Calculated properties

Task: estimate the r2SCAN+U shifted to the HSE06 gap result for trigonal CrTiAsO6 (P-31c, #163).
Answer: index of refraction at 589 nm for light polarized perpendicular to the c-axis 2.32 and n_c(589 nm) 2.21